Calculated properties

SCAN predicts that tetragonal MnFeCo3Pd3 [P4mm] (remark: another spin order may be lower) has a net moment of 13.01 μB/formula unit.
r2SCAN+U+rVV10 gives rhombohedral Fe3(PO4)(OH)6·3H2O [R3m] (remark: the magnetic order is undecided) a total spin moment of 5.00 μB per formula unit.
r2SCAN+rVV10 predicts that cubic RhSbTe [P213] has a total magnetic moment per formula unit of 0.00 μB.
r2SCAN+rVV10 predicts that monoclinic Sn2P2S6 [Pc] has a net magnetic moment of 0.00 μB/formula unit.